Computed values

| Compound | Space group | Functional | Result |
|---|---|---|---|
| MnNi15Sn4 | P4/mmm | r²SCAN | magnitude of the spin contribution to the manganese magnetic moment in the presence of SOC 3.61 μB; net spin magnetic moment including spin–orbit interaction 7.13 μB per formula unit |
| Cs2TlCuBr5 | Cmc2_1 | r²SCAN+U+rVV10 | magnitude of the spin contribution to the thallium magnetic moment in the presence of SOC 0.20 μB |
| CrSb2S6 | C2/m | r²SCAN+rVV10 | magnitude of the spin contribution to the chromium magnetic moment in the presence of SOC 2.64 μB |
| tetragonal trirutile CrTa2O6 | - | r²SCAN+U | magnitude of the spin contribution to the chromium magnetic moment in the presence of SOC 2.82 μB; net spin magnetic moment including spin–orbit interaction 3.98 μB per formula unit |
| CaScBi | P4/nmm | r²SCAN+rVV10 | magnitude of the spin contribution to the scandium magnetic moment in the presence of SOC 0.67 μB |
| BiZnIn2O6 | R3 | r²SCAN | magnitude of the spin contribution to the oxygen magnetic moment in the presence of SOC 0.11 μB |
| K2CoI5 | I4mm | r²SCAN+U+rVV10 | magnitude of the spin contribution to the cobalt magnetic moment in the presence of SOC 2.42 μB; net spin magnetic moment including spin–orbit interaction 2.07 μB per formula unit |
| NiIrZnGa | F-43m | r²SCAN | magnitude of the spin contribution to the nickel magnetic moment in the presence of SOC 0.22 μB; net spin magnetic moment including spin–orbit interaction 0.25 μB per formula unit |
| Na4MnSn3S8 | R-3m | r²SCAN | magnitude of the spin contribution to the manganese magnetic moment in the presence of SOC 4.37 μB |
| CeAgI4 | P2/m | r²SCAN+rVV10 | magnitude of the spin contribution to the cerium magnetic moment in the presence of SOC 1.00 μB; net spin magnetic moment including spin–orbit interaction 1.00 μB per formula unit |
| HgNiCl5 | C2/c | r²SCAN+U+rVV10 | magnitude of the spin contribution to the nickel magnetic moment in the presence of SOC 1.15 μB |
| CoPt6Cu | Fm-3m | r²SCAN | magnitude of the spin contribution to the cobalt magnetic moment in the presence of SOC 2.27 μB; magnitude of the spin contribution to the platinum magnetic moment in the presence of SOC 0.19 μB; net spin magnetic moment including spin–orbit interaction 3.17 μB per formula unit |
| Rb2PbPuBr8 | P2/m | r²SCAN+rVV10 | magnitude of the spin contribution to the plutonium magnetic moment in the presence of SOC 3.82 μB; net spin magnetic moment including spin–orbit interaction 3.86 μB per formula unit |
| Ba2LaUO6 | R-3 | r²SCAN+U | magnitude of the spin contribution to the uranium magnetic moment in the presence of SOC 0.84 μB |
| Ba3Ag2PuO9 | P-3m1 | r²SCAN | magnitude of the spin contribution to the plutonium magnetic moment in the presence of SOC 1.15 μB |
| Rb2Rh2US6 | C2/m | r²SCAN | magnitude of the spin contribution to the uranium magnetic moment in the presence of SOC 1.58 μB |
| Ta3VO8 | Cm | r²SCAN+U | magnitude of the spin contribution to the vanadium magnetic moment in the presence of SOC 2.00 μB |
| KUH2Br8 | P-1 | r²SCAN+rVV10 | magnitude of the spin contribution to the uranium magnetic moment in the presence of SOC 1.10 μB |
| Ce4AmO10 | I4/mmm | r²SCAN | magnitude of the spin contribution to the americium magnetic moment in the presence of SOC 4.58 μB; net spin magnetic moment including spin–orbit interaction 4.83 μB per formula unit |
| Ra2MnThO6 | Fm-3m | r²SCAN+U | magnitude of the spin contribution to the manganese magnetic moment in the presence of SOC 2.73 μB |
| EuAu5 | P6/mmm | r²SCAN | magnitude of the spin contribution to the europium magnetic moment in the presence of SOC 6.81 μB; net spin magnetic moment including spin–orbit interaction 7.05 μB per formula unit |
| Cs3Na2NpCl9 | P-3m1 | r²SCAN+U | magnitude of the spin contribution to the neptunium magnetic moment in the presence of SOC 2.73 μB; net spin magnetic moment including spin–orbit interaction 2.87 μB per formula unit |
| Tl3La3US8 | R-3m | r²SCAN+rVV10 | magnitude of the spin contribution to the uranium magnetic moment in the presence of SOC 1.76 μB |
| TlPdRhF6 | P312 | r²SCAN | magnitude of the spin contribution to the palladium magnetic moment in the presence of SOC 1.40 μB |
| PdAu2F8 | C2/m | r²SCAN+rVV10 | magnitude of the spin contribution to the gold magnetic moment in the presence of SOC 0.30 μB |
| Cs3LiPu2Cl9 | P-3m1 | r²SCAN+U | magnitude of the spin contribution to the plutonium magnetic moment in the presence of SOC 4.91 μB; net spin magnetic moment including spin–orbit interaction 10.72 μB per formula unit |
| Fe2IrPt5 | Pbam | r²SCAN | magnitude of the spin contribution to the iron magnetic moment in the presence of SOC 3.54 μB |
| CaPuBr4 | C2/m | r²SCAN+rVV10 | magnitude of the spin contribution to the plutonium magnetic moment in the presence of SOC 5.30 μB; net spin magnetic moment including spin–orbit interaction 5.87 μB per formula unit |
| FrFeF6 | R-3m | r²SCAN+U | magnitude of the spin contribution to the iron magnetic moment in the presence of SOC 2.52 μB |
| U2Rh3Si5 | Ibam | r²SCAN | magnitude of the spin contribution to the uranium magnetic moment in the presence of SOC 2.08 μB |
| TiTa2W | P4/mmm | r²SCAN | magnitude of the spin contribution to the titanium magnetic moment in the presence of SOC 0.70 μB |
| HfTiRuIr | F-43m | r²SCAN | magnitude of the spin contribution to the ruthenium magnetic moment in the presence of SOC 0.40 μB; magnitude of the spin contribution to the iridium magnetic moment in the presence of SOC 0.20 μB; net spin magnetic moment including spin–orbit interaction 0.48 μB per formula unit |